DFT results

Within PW91, wurtzite InSb [P63mc] is found to have a unit-cell volume (Z = 2) of 145.8 Å³ and a volume per atom of 36.46 Å³.

Zr$_3$CuGa$_3$ [Cmcm, #63] was studied in r²SCAN, where its cell volume (28 atoms) equals 504.0 Å³.